Ho2Se3 in Fddd by r²SCAN+rVV10 → rms displacement along one axis at 298 K (Ho) 0.091 Å, rms displacement along one axis at 298 K (Se) 0.092 Å
MgSbF6 in R-3 by r²SCAN shifted to the HSE06 gap → refractive index at 589 nm (across c) 1.06, refractive index at 589 nm (along c) 0.73
SnPb5SiC in I-4 by SOGGA (remark: doubtful: it includes the strain energy of another functional's geometry) → formation energy 0.71 eV/atom
Mg2Sb in I4/mmm by r2SCAN → absorption of a small sphere in water (400 to 700 nm) 9.7 μm²/μm³, absorption of a small sphere in water (700 to 1350 nm) 2.1 μm²/μm³
La2Ti2SiO9 in C2/m by SCAN → computed band gap 3.12 eV
LiTiRhPb in F-43m, +1% uniaxial strain along [001], other dimensions held by PBEsol → energy relative to the unstrained cell 0.815 meV/atom, uniaxial stress, positive in tension 1.637 GPa
GdAg2InO4 in P-3m1 by r2SCAN → Curie Weiss temperature -34 K
SrMgPdSn2 in P4/nmm by r2SCAN → field gradient Vzz (Sr) 3.88 ×10²¹ V/m², field gradient's asymmetry (Sr) 0.00, quadrupole coupling size (Sr) 28.6 MHz, highest NQR line (Sr) 4.77 MHz, field gradient Vzz (Mg) -0.44 ×10²¹ V/m², field gradient's asymmetry (Mg) 0.00
Lu2WO6 in P2/c by HSE06 → computed least direct gap 4.75 eV, computed band gap with spin-orbit coupling 4.66 eV, computed least direct gap with spin-orbit coupling 4.66 eV
tetragonal NbAs(103) covered by WC-type MoP(10-11) by r²SCAN+rVV10 → work of separation 2.57 J/m², shortest distance across 2.48 Å, contact potential -0.29 eV
SrCa2P2 in P-3m1, V(P) center by r²SCAN+rVV10 with HSE06 band edges (remark: further charges may be stable) → emission width at 300 K (electron capture at charge +2) 0.32 eV
Y2PtZn(1 0 0) in P21/m by r2SCAN → work function 3.19 eV
La2IrSi in Amm2 by r2SCAN → mean Bader charge (La) 1.36 e, mean Bader charge (Ir) -1.89 e, mean Bader charge (Si) -0.82 e
Y3RuO7 in C2221 by r2SCAN → mean electron effective mass 1.40 m_e
MgZnTa4O12(0 1 0) in Cmmm by r2SCAN → surface energy 0.99 J/m2
ScIn2 in I41/amd by r2SCAN (remark: metallic, and in good metals electrons carry most of the heat) → bulk over shear modulus 1.84, longitudinal sound speed 4.19 km/s, transverse sound speed 2.35 km/s, mean sound speed 2.62 km/s, Debye temperature 276 K, minimum lattice thermal conductivity 0.62 W/(m K)
Hf2Fe9Al8 in R-3m by r2SCAN → field gradient Vzz (Hf) 9.39 ×10²¹ V/m², field gradient's asymmetry (Hf) 0.00, quadrupole coupling size (Hf) 766 MHz, highest NQR line (Hf) 164 MHz
CaZn2TcN4 in Pmn21 by HSE06 → sizes of the largest moments within atomic spheres (Tc) 0.45 μB
Nd2Ni2In in P4/mbm by r2SCAN → states at the Fermi level per eV per atom of its element (Nd 5d) 0.62, states at the Fermi level per eV per atom of its element (Ni 3d) 0.44, states at the Fermi level per eV per atom of its element (In 5s) 0.044, states at the Fermi level per eV per atom of its element (In 5p) 0.61
YRhPtZn in F-43m by r2SCAN → reflectance (450 nm) 48 %, reflectance (550 nm) 54 %, reflectance (633 nm) 57 %, reflectance (650 nm) 58 %
Ba2IrInN in P4/mmm by r²SCAN+rVV10 → states at the Fermi level per eV per atom of its element (Ba 5d) 0.32, states at the Fermi level per eV per atom of its element (Ir 5d) 0.46, states at the Fermi level per eV per atom of its element (In 5s) 0.052, states at the Fermi level per eV per atom of its element (In 5p) 0.79, states at the Fermi level per eV per atom of its element (N 2p) 0.19
LuTa3O9 in P21/m by r2SCAN → bulk modulus 154 GPa
Sn8S4SeTe3 in C2/m, -1% uniaxial strain along [001] by MACE-MPA-0 (machine-learned potential) → volume 28.2 Å³/atom
Cs2ZrO3 in Cmcm by r2SCAN → rms displacement along one axis at 298 K (Cs) 0.141 Å, rms displacement along one axis at 298 K (Zr) 0.092 Å, rms displacement along one axis at 298 K (O) 0.140 Å
Al3NAs2 in I-4m2, +4.5% biaxial strain in the (001) plane, other dimensions held by PET-MAD-S 1.6+D3(BJ) (machine-learned potential) → energy relative to the unstrained cell 44.33 meV/atom, mean in-plane stress, positive in tension 8.340 GPa
LaY3Sc4O12 in Pm by r2SCAN → electron mass (at 9° from [101]) 1.6 m_e, electron mass (along b) 1.8 m_e, electron mass (at 12° from [10−1]) 12 m_e
Cu2Te2Se5 in C2/m, n-type carriers by r²SCAN with spin–orbit coupling (remark: The undoped crystal's own electrons and holes change the coefficient by 10 μV/K or more up to 10²⁰ per cm³ at 300 K, up to 10²¹ at 600 K and up to 10²¹ at 900 K, and the second set's often at heavier doping and lower temperature too. Those values, of which some even have their sign reversed, hang on the overlap, and on giving electrons and holes the same relaxation time. r2SCAN can close a real gap) → Seebeck coefficient at 600 K (doping 1e+18 per cm³) 15 μV/K, Seebeck coefficient at 600 K (doping 1e+19 per cm³) 14 μV/K, Seebeck coefficient at 600 K (doping 1e+20 per cm³) 5 μV/K, Seebeck coefficient at 600 K (doping 1e+21 per cm³) -45 μV/K
La2NiAg in P21/m by r2SCAN → elastic constant (C44) 10.4 GPa, elastic constant (C55) 8.5 GPa, elastic constant (C66) 15.7 GPa, elastic constant (C15) 4.9 GPa, elastic constant (C25) 3.5 GPa, elastic constant (C35) -0.9 GPa
CePd2Si2 in I4/mmm, dilute Ga solute by r2SCAN (remark: it replaces Si; with a chemical potential of -1.08 eV for the replaced atom) → heat of solution from its element -0.66 eV
CsNaTiO3 in Cmcm, V(Cs) center by r²SCAN with HSE06 band edges (remark: further charges may be stable) → unpaired electrons (charge 0) 1, unpaired electrons (charge -1) 0.00
CuAu3Ge in P21/m by r2SCAN → interband ε2 (0.5 eV) 52, interband ε2 (0.75 eV) 50, interband ε2 (1 eV) 48, interband ε2 (1.25 eV) 44, interband ε2 (1.5 eV) 34, interband ε2 (2 eV) 24
Hf2TiRh in P4/mmm by r2SCAN → unscreened plasma energy of free electrons 2.91 eV, least unscreened plasma energy over polarisations 2.23 eV, lowest plasmon 13.10 eV, plasmonic quality −ε1/ε2 at 633 nm 0.39, sunlight absorbed by an opaque piece 40 %, daylight through a 10 nm film 30 %